Simulation summary

GGA-PBEsol gives Hf2Ta2C3 [C2/m, #12] a cell volume V of 182.6 Å³, a number of atoms in the cell of 14 and a volume per atom of 13.04 Å³.
r²SCAN predicts that ThRhPd2 [P4/mmm] has a unit cell volume (Z = 1) of 71.72 Å³ and a volume per atom of 17.93 Å³.
r²SCAN gives PbO2 [I4_1/amd, #141] a unit cell volume (Z = 4) of 192.1 Å³ and a volume per atom of 16.01 Å³.
GGA-PBEsol predicts that Co5Pt [Cmmm] has a unit cell volume of 135.5 Å³, a number of formula units Z of 2 and a volume per atom of 11.29 Å³.
r²SCAN gives LaCo4Al [Cmmm, #65] a unit cell volume of 186.7 Å³, a number of atoms in the cell of 12 and a volume per atom of 15.55 Å³.
r2SCAN+rVV10 gives ErCuAs2 [P4/nmm, #129] a conventional cell volume of 143.9 Å³ and a number of formula units Z of 2.
GGA-PBE predicts that PtIrSi2 [Pmn2_1, #31] has a cell volume V (8 atoms) of 118.9 Å³.
r²SCAN predicts that Y2Bi5Ga2O11 [Aem2, #39] has a unit cell volume of 1336 Å³ and a number of atoms in the cell of 80.
GGA-PBE predicts that TlAgTe [P6_3/mmc, #194] has a unit cell volume of 188.2 Å³, a number of atoms in the cell of 6 and a volume per atom of 31.37 Å³.
GGA-PBEsol predicts that SiMoO5 [C2/c, #15] has a volume of the unit cell of 357.1 Å³, a number of formula units Z of 4 and a volume per atom of 12.75 Å³.
rVV10 predicts that C6H4S4 [P2_1/c, #14] has a conventional cell volume (56 atoms) of 760.1 Å³ and a volume per atom of 13.57 Å³.
vdW-DF-cx predicts that CsRbH2Br4 [I422] has a unit cell volume of 510.2 Å³, a number of atoms in the cell of 16 and a volume per atom of 31.89 Å³.
r²SCAN gives ordered Sn0.5Ge2.5Pb2 [I-4, #82] a unit-cell volume of 625.1 Å³, a number of atoms in the cell of 20 and a volume per atom of 31.25 Å³.
PBE+D3(BJ) gives SbVBr8 [P2] a cell volume of 305.7 Å³, a number of formula units Z of 1 and a volume per atom of 30.57 Å³.
MACE-MPA-0 (machine-learned potential) predicts that Sc2HfAlN [P4/mmm, #123] has a volume of the conventional unit cell of 84.63 Å³, a number of atoms in the cell of 5 and a volume per atom of 16.93 Å³.
GGA-PBE predicts that NiZnInSb [P3m1, #156] has a volume of the conventional unit cell (Z = 1) of 78.71 Å³.